DFT results

crystal & symmetry & functional & formation energy [eV/atom] \\
\hline
monoclinic PbCo$_{3}$(P$_{2}$O$_{7}$)$_{2}$ & #14 & r²SCAN+U & -2.17 \\
orthorhombic VWMoGe$_{6}$ & #42 & PBEsol & -0.17 \\
monoclinic (NH$_{4}$)$_{2}$NbOF$_{5}$ & #15 & r²SCAN+rVV10 & -1.69 \\
tetragonal Sr$_{3}$Si$_{4}$ & #136 & r²SCAN & -0.47 \\